First-principles data

Compound & Symmetry & Theory & Remark & Result \\
\hline
rock-salt zirconium(IV) carbide & Fm-3m & r²SCAN with spin–orbit coupling & The undoped crystal's own electrons and holes change the coefficient by 10 μV/K or more up to 10²¹ per cm³ at 300 K, up to 10²¹ at 600 K and up to 10²¹ at 900 K, and the second set's often at heavier doping and lower temperature too. Those values, of which some even have their sign reversed, hang on the overlap, and on giving electrons and holes the same relaxation time. r2SCAN can close a real gap. HSE06 gives these bands no gap & intrinsic S at T = 300 K (DOS scattering model) 4 μV/K; intrinsic S at T = 600 K (DOS scattering model) -4 μV/K; intrinsic S at T = 900 K (DOS scattering model) -9 μV/K \\
CuScHfSe4 & Imma & r²SCAN with spin–orbit coupling & The undoped crystal's own electrons and holes change the coefficient by 10 μV/K or more up to 10¹⁹ per cm³ at 300 K, up to 10²⁰ at 600 K and up to 10²⁰ at 900 K, and the second set's often at heavier doping and lower temperature too. Those values, of which some even have their sign reversed, hang on the gap, and on giving electrons and holes the same relaxation time. r2SCAN usually makes a gap too narrow. HSE06 gives these bands a gap of 0.47 eV & intrinsic S at T = 300 K (DOS scattering model) -91 μV/K; intrinsic S at T = 600 K (DOS scattering model) -76 μV/K; intrinsic S at T = 900 K (DOS scattering model) -64 μV/K \\
antimony(III) sulfide (Sb2S3) & P2_1/m & r²SCAN with spin–orbit coupling & The undoped crystal's own electrons and holes change the coefficient by 10 μV/K or more up to 10¹⁸ per cm³ at 900 K, and the second set's often at heavier doping and lower temperature too. Those values hang on the gap, and on giving electrons and holes the same relaxation time. r2SCAN usually makes a gap too narrow & intrinsic S at T = 600 K (DOS scattering model) -270 μV/K; intrinsic S at T = 900 K (DOS scattering model) -206 μV/K \\
tricesium bismuthide (Cs3Bi) & Fm-3m & HSE06 with spin–orbit coupling & - & intrinsic S at T = 300 K (DOS scattering model) -882 μV/K; intrinsic S at T = 600 K (DOS scattering model) -435 μV/K; intrinsic S at T = 900 K (DOS scattering model) -288 μV/K \\
CdZnTeSe & Cc & r²SCAN with spin–orbit coupling & - & intrinsic S at T = 600 K (DOS scattering model) -992 μV/K; intrinsic S at T = 900 K (DOS scattering model) -663 μV/K \\
AsTeSe3 & P2_1/m & r²SCAN with spin–orbit coupling & The undoped crystal's own electrons and holes change the coefficient by 10 μV/K or more up to 10²¹ per cm³ at 300 K, up to 10²¹ at 600 K and up to 10²¹ at 900 K, and the second set's often at heavier doping and lower temperature too. Those values, of which some even have their sign reversed, hang on the overlap, and on giving electrons and holes the same relaxation time. r2SCAN can close a real gap. HSE06 gives these bands no gap & intrinsic S at T = 300 K (DOS scattering model) 2 μV/K; intrinsic S at T = 600 K (DOS scattering model) 9 μV/K; intrinsic S at T = 900 K (DOS scattering model) 11 μV/K \\
AsTe & P-3m1 & r²SCAN with spin–orbit coupling & The undoped crystal's own electrons and holes change the coefficient by 10 μV/K or more up to 10¹⁹ per cm³ at 300 K, up to 10²⁰ at 600 K and up to 10²⁰ at 900 K, and the second set's often at heavier doping and lower temperature too. Those values, of which some even have their sign reversed, hang on the overlap, and on giving electrons and holes the same relaxation time. r2SCAN can close a real gap & intrinsic S at T = 300 K (DOS scattering model) 32 μV/K; intrinsic S at T = 600 K (DOS scattering model) 11 μV/K; intrinsic S at T = 900 K (DOS scattering model) 2 μV/K \\
Ca5As4 & Cmce & r²SCAN with spin–orbit coupling & The undoped crystal's own electrons and holes change the coefficient by 10 μV/K or more up to 10¹⁹ per cm³ at 600 K and up to 10²⁰ at 900 K, and the second set's often at heavier doping and lower temperature too. Those values, of which some even have their sign reversed, hang on the gap, and on giving electrons and holes the same relaxation time. r2SCAN usually makes a gap too narrow. HSE06 gives these bands a gap of 0.80 eV & intrinsic S at T = 300 K (DOS scattering model) 727 μV/K; intrinsic S at T = 600 K (DOS scattering model) 339 μV/K; intrinsic S at T = 900 K (DOS scattering model) 190 μV/K \\
YCuMgSe3 & P2_1/m & r²SCAN with spin–orbit coupling & The undoped crystal's own electrons and holes change the coefficient by 10 μV/K or more up to 10¹⁸ per cm³ at 900 K, and the second set's often at heavier doping and lower temperature too. Those values hang on the gap, and on giving electrons and holes the same relaxation time. r2SCAN usually makes a gap too narrow & intrinsic S at T = 600 K (DOS scattering model) -758 μV/K; intrinsic S at T = 900 K (DOS scattering model) -516 μV/K \\
ordered Mg0.5Cd0.5Te & P3m1 & r²SCAN with spin–orbit coupling & - & intrinsic S at T = 900 K (DOS scattering model) -917 μV/K \\
ordered RuSb0.5As1.5 & Pm & r²SCAN with spin–orbit coupling & The undoped crystal's own electrons and holes change the coefficient by 10 μV/K or more up to 10¹⁹ per cm³ at 600 K and up to 10²⁰ at 900 K, and the second set's often at heavier doping and lower temperature too. Those values hang on the gap, and on giving electrons and holes the same relaxation time. r2SCAN usually makes a gap too narrow. HSE06 gives these bands a gap of 0.64 eV & intrinsic S at T = 300 K (DOS scattering model) 302 μV/K; intrinsic S at T = 600 K (DOS scattering model) 48 μV/K; intrinsic S at T = 900 K (DOS scattering model) -15 μV/K \\
Li3PrBi2 & P-3m1 & DFT-HSE06 & - & intrinsic S at T = 300 K (DOS scattering model) 69 μV/K; intrinsic S at T = 600 K (DOS scattering model) 72 μV/K; intrinsic S at T = 900 K (DOS scattering model) 66 μV/K \\
La4Se7S & P1 & r²SCAN with spin–orbit coupling & The undoped crystal's own electrons and holes change the coefficient by 10 μV/K or more up to 10¹⁹ per cm³ at 600 K and up to 10¹⁹ at 900 K, and the second set's often at heavier doping and lower temperature too. Those values hang on the gap, and on giving electrons and holes the same relaxation time. r2SCAN usually makes a gap too narrow & intrinsic S at T = 300 K (DOS scattering model) -354 μV/K; intrinsic S at T = 600 K (DOS scattering model) -166 μV/K; intrinsic S at T = 900 K (DOS scattering model) -96 μV/K \\
AgAsTeO6 & P-31c & r²SCAN with spin–orbit coupling & The undoped crystal's own electrons and holes change the coefficient by 10 μV/K or more up to 10¹⁸ per cm³ at 600 K and up to 10¹⁹ at 900 K, and the second set's often at heavier doping and lower temperature too. Those values, of which some even have their sign reversed, hang on the gap, and on giving electrons and holes the same relaxation time. r2SCAN usually makes a gap too narrow. HSE06 gives these bands a gap of 2.06 eV & intrinsic S at T = 600 K (DOS scattering model) -642 μV/K; intrinsic S at T = 900 K (DOS scattering model) -417 μV/K \\
tin(II) oxide (SnO) & Pca2_1 & r²SCAN with spin–orbit coupling & - & intrinsic S at T = 900 K (DOS scattering model) -384 μV/K \\
PbUO4 & Pbcm & r²SCAN with spin–orbit coupling & - & intrinsic S at T = 900 K (DOS scattering model) 766 μV/K \\
InGa2Sb3 & Cc & HSE06 with spin–orbit coupling & - & intrinsic S at T = 300 K (DOS scattering model) -651 μV/K; intrinsic S at T = 600 K (DOS scattering model) -314 μV/K; intrinsic S at T = 900 K (DOS scattering model) -217 μV/K \\
Ag2In2GeSe6 & Cc & HSE06 with spin–orbit coupling & - & intrinsic S at T = 900 K (DOS scattering model) -736 μV/K \\
YAgSi & P-62m & r²SCAN with spin–orbit coupling & The undoped crystal's own electrons and holes change the coefficient by 10 μV/K or more up to 10²⁰ per cm³ at 300 K, up to 10²¹ at 600 K and up to 10²¹ at 900 K, and the second set's often at heavier doping and lower temperature too. Those values, of which some even have their sign reversed, hang on the overlap, and on giving electrons and holes the same relaxation time. r2SCAN can close a real gap. HSE06 gives these bands no gap & intrinsic S at T = 300 K (DOS scattering model) -29 μV/K; intrinsic S at T = 600 K (DOS scattering model) -32 μV/K; intrinsic S at T = 900 K (DOS scattering model) -28 μV/K \\
Ag3SbS4 & Pmn21 & r²SCAN with spin–orbit coupling & The undoped crystal's own electrons and holes change the coefficient by 10 μV/K or more up to 10¹⁸ per cm³ at 600 K and up to 10¹⁹ at 900 K, and the second set's often at heavier doping and lower temperature too. Those values, of which some even have their sign reversed, hang on the gap, and on giving electrons and holes the same relaxation time. r2SCAN usually makes a gap too narrow. HSE06 gives these bands a gap of 1.20 eV & intrinsic S at T = 300 K (DOS scattering model) -843 μV/K; intrinsic S at T = 600 K (DOS scattering model) -408 μV/K; intrinsic S at T = 900 K (DOS scattering model) -259 μV/K \\
antiperovskite Sr3PbO & - & r²SCAN with spin–orbit coupling & The undoped crystal's own electrons and holes change the coefficient by 10 μV/K or more up to 10¹⁹ per cm³ at 300 K, up to 10¹⁹ at 600 K and up to 10²⁰ at 900 K, and the second set's often at heavier doping and lower temperature too. Those values hang on the gap, and on giving electrons and holes the same relaxation time. r2SCAN usually makes a gap too narrow. HSE06 gives these bands a gap of 0.02 eV & intrinsic S at T = 300 K (DOS scattering model) 17 μV/K; intrinsic S at T = 600 K (DOS scattering model) 49 μV/K; intrinsic S at T = 900 K (DOS scattering model) 56 μV/K \\
arsenic(III) selenide (As2Se3) & P-3m1 & r²SCAN with spin–orbit coupling & The undoped crystal's own electrons and holes change the coefficient by 10 μV/K or more up to 10¹⁸ per cm³ at 600 K and up to 10¹⁹ at 900 K, and the second set's often at heavier doping and lower temperature too. Those values, of which some even have their sign reversed, hang on the gap, and on giving electrons and holes the same relaxation time. r2SCAN usually makes a gap too narrow. HSE06 gives these bands a gap of 0.83 eV & intrinsic S at T = 600 K (DOS scattering model) -471 μV/K; intrinsic S at T = 900 K (DOS scattering model) -308 μV/K \\
Al2CTe & I-42d & r²SCAN with spin–orbit coupling & The undoped crystal's own electrons and holes change the coefficient by 10 μV/K or more up to 10¹⁸ per cm³ at 900 K, and the second set's often at heavier doping and lower temperature too. Those values hang on the gap, and on giving electrons and holes the same relaxation time. r2SCAN usually makes a gap too narrow. HSE06 gives these bands a gap of 1.26 eV & intrinsic S at T = 600 K (DOS scattering model) -821 μV/K; intrinsic S at T = 900 K (DOS scattering model) -558 μV/K \\
La4N2Se2S & C2/m & r²SCAN with spin–orbit coupling & The undoped crystal's own electrons and holes change the coefficient by 10 μV/K or more up to 10¹⁸ per cm³ at 900 K, and the second set's often at heavier doping and lower temperature too. Those values hang on the gap, and on giving electrons and holes the same relaxation time. r2SCAN usually makes a gap too narrow. HSE06 gives these bands a gap of 1.62 eV & intrinsic S at T = 600 K (DOS scattering model) 403 μV/K; intrinsic S at T = 900 K (DOS scattering model) 64 μV/K \\